First-principles data

r²SCAN+rVV10 shifted to the HSE06 gap gives BaGeP₂ [C2/c] a refractive index at 589 nm (along c) of 3.42, a refractive index at 589 nm (along b) of 3.47 and a refractive index at 589 nm (perpendicular to the bc plane) of 3.47.